DFT results

r²SCAN+rVV10 with HSE06 band edges run on TlBiS2(10-11) [R-3m] deposited on SnO2(100) [P42/mnm] finished: E_v(TlBiS2) - E_v(SnO2) = 2.96 eV
r²SCAN+rVV10 with HSE06 band edges run on Pm-3m KMgF3(110) on Fm-3m SrF2(110), fit 2 finished: E_v(KMgF3) - E_v(SrF2) = -0.202 eV, E_c(KMgF3) - E_c(SrF2) = 0.525 eV
r²SCAN+rVV10 with HSE06 band edges run on BaTiO3(11-20) [R3m] deposited on Mg2Ge(111) [Fm-3m] finished: E_v(BaTiO3) - E_v(Mg2Ge) = -3.58 eV, E_c(BaTiO3) - E_c(Mg2Ge) = -0.34 eV
r²SCAN+rVV10 with HSE06 band edges run on RbLuO2(10-11) [R-3m] deposited on AgAlSe2(110) [I-42d] finished: E_v(RbLuO2) - E_v(AgAlSe2) = -1.13 eV, E_c(RbLuO2) - E_c(AgAlSe2) = 1.73 eV